Calculated properties

## TlGaAl2Sb4 in P-4m2
r²SCAN results
cell volume (Z = 1): 248.7 Å³

## OsHBr<sub>6</sub> in C2/m, monoclinic
rVV10 results
cell volume V (16 atoms): 423.1 Å³